DFT results

compound	symmetry	system	measured	method	result
Al<sub>3</sub>Mn<sub>4</sub>Sc<sub>2</sub>C<sub>3</sub>	C2/c	-	-	r2SCAN	rigidity modulus 112 GPa; Young's modulus E 253 GPa; negative ratio of transverse to axial strain 0.13; density 4.72 g/cm3; bulk modulus (K) 115 GPa; universal anisotropy factor A<sub>U</sub> 0.02
cubic In<sub>2</sub>ZnS<sub>4</sub>	-	-	density 4.74 g/cm³ (spinel, prepared at 40 kbar and 670 K, quenched)	r2SCAN	rigidity modulus 32.9 GPa; Young's modulus E 86.6 GPa; negative ratio of transverse to axial strain 0.32; density 4.67 g/cm3; bulk modulus (K) 78.4 GPa; universal anisotropy factor A<sub>U</sub> 0.91
ordered Ga<sub>0.75</sub>Al<sub>0.25</sub>Sb	P-43m	-	-	r²SCAN+rVV10	rigidity modulus 34.1 GPa; Young's modulus E 85.0 GPa; negative ratio of transverse to axial strain 0.25; density 5.24 g/cm3; bulk modulus (K) 56.2 GPa; universal anisotropy factor A<sub>U</sub> 0.44
Pt<sub>3</sub>MgLa<sub>2</sub>Si<sub>4</sub>	P-4m2	-	-	r2SCAN	rigidity modulus 64.1 GPa; Young's modulus E 165 GPa; negative ratio of transverse to axial strain 0.29; density 8.82 g/cm3; bulk modulus (K) 130 GPa; universal anisotropy factor A<sub>U</sub> 0.20
Sr7Pt3	Pnma	-	-	r2SCAN	rigidity modulus 13.4 GPa; Young's modulus E 34.9 GPa; negative ratio of transverse to axial strain 0.30; density 5.71 g/cm3; bulk modulus (K) 29.4 GPa; universal anisotropy factor A<sub>U</sub> 1.1
AgAuTe2S2	P2/c	-	-	r²SCAN+rVV10	rigidity modulus 18.6 GPa; Young's modulus E 48.8 GPa; negative ratio of transverse to axial strain 0.31; density 7.09 g/cm3; bulk modulus (K) 40.7 GPa; universal anisotropy factor A<sub>U</sub> 0.97
ZrScSb	I4/mmm	no spin	-	r2SCAN	rigidity modulus 38.9 GPa; Young's modulus E 103 GPa
ordered Ga<sub>0.25</sub>Al<sub>0.75</sub>As	Pmn2<sub>1</sub>	-	-	r²SCAN+rVV10	rigidity modulus 44 GPa; Young's modulus E 111 GPa
Bi<sub>12</sub>Pt<sub>4</sub>Ba	Im-3	-	-	r²SCAN+rVV10	rigidity modulus 18.3 GPa; Young's modulus E 50.9 GPa; negative ratio of transverse to axial strain 0.39; density 11.6 g/cm3; bulk modulus (K) 75.3 GPa; universal anisotropy factor A<sub>U</sub> 0.73
ordered Zr<sub>0.5</sub>Ti<sub>2.5</sub>Sb	P-4m2	-	-	PBEsol	rigidity modulus 31 GPa; Young's modulus E 86 GPa
Cu2MgO4	I41/amd	-	-	r²SCAN+U+rVV10	rigidity modulus 25 GPa; Young's modulus E 68 GPa
K<sub>4</sub>SrC<sub>3</sub>N<sub>6</sub>	Im-3m	-	-	r²SCAN+rVV10	rigidity modulus 27 GPa; Young's modulus E 70 GPa
CdF<sub>2</sub>	P4<sub>2</sub>/mnm	-	CdF2 (Fm-3m): shear modulus 33 GPa	r2SCAN	rigidity modulus 17 GPa; Young's modulus E 47.1 GPa
VCs<sub>4</sub>Cl<sub>6</sub>	R-3c	-	-	r²SCAN+rVV10	rigidity modulus 10 GPa; Young's modulus E 26 GPa
SnSc<sub>2</sub>N	R-3m	-	-	r2SCAN	rigidity modulus 75.2 GPa; Young's modulus E 185 GPa; negative ratio of transverse to axial strain 0.23; density 5.44 g/cm3; bulk modulus (K) 116 GPa; universal anisotropy factor A<sub>U</sub> 0.24
TlLuZnS3	Cmcm	-	-	r2SCAN	rigidity modulus 16 GPa; Young's modulus E 41 GPa
Pt9In2Al	P4/mmm	-	-	r2SCAN	rigidity modulus 73.2 GPa; Young's modulus E 198 GPa; negative ratio of transverse to axial strain 0.35; density 17.7 g/cm3; bulk modulus (K) 227 GPa; universal anisotropy factor A<sub>U</sub> 0.35
PtZrMg<sub>2</sub>	F-43m	-	-	r2SCAN	rigidity modulus 55.5 GPa; Young's modulus E 143 GPa; negative ratio of transverse to axial strain 0.28; density 7.70 g/cm3; bulk modulus (K) 110 GPa; universal anisotropy factor A<sub>U</sub> 1.4
Fe7GaAl4	Cm	-	-	r2SCAN	rigidity modulus 42 GPa; Young's modulus E 113 GPa
HgAg<sub>2</sub>SiSeS<sub>3</sub>	Cm	-	-	r2SCAN	rigidity modulus 16 GPa; Young's modulus E 43 GPa
AuSr<sub>2</sub>P	Fm-3m	-	-	r²SCAN+rVV10	rigidity modulus 31.1 GPa; Young's modulus E 77.7 GPa; negative ratio of transverse to axial strain 0.25; density 6.43 g/cm3; bulk modulus (K) 51.7 GPa; universal anisotropy factor A<sub>U</sub> 0.61
Ba2Ni(OH)6	P21/c	-	-	r²SCAN+U	rigidity modulus 18.8 GPa; Young's modulus E 49.2 GPa; negative ratio of transverse to axial strain 0.31; density 4.57 g/cm3; bulk modulus (K) 42.9 GPa; universal anisotropy factor A<sub>U</sub> 2.4
Al<sub>5</sub>CuPtLa	Imm2	-	-	r2SCAN	rigidity modulus 61.6 GPa; Young's modulus E 154 GPa; negative ratio of transverse to axial strain 0.25; density 6.10 g/cm3; bulk modulus (K) 104 GPa; universal anisotropy factor A<sub>U</sub> 0.10
AlGaZn<sub>2</sub>Ca	Imm2	-	-	r2SCAN	rigidity modulus 37.7 GPa; Young's modulus E 95.3 GPa; negative ratio of transverse to axial strain 0.26; density 4.71 g/cm3; bulk modulus (K) 66.7 GPa; universal anisotropy factor A<sub>U</sub> 0.41